Q: What does HSE give for NbAgCo2Ni2 in Imm2 (remark: another spin order may be lower)?
A: The magnetic moment is 4.27 μB per formula unit.